Computed values

With r2SCAN+rVV10 with HSE06 band edges, we obtain for antimony selenide (100) (Pnma)/NaInS₂(10-14) (R-3m) a valence offset (film less substrate) of 0.55 eV and a conduction offset (film less substrate) of -0.92 eV.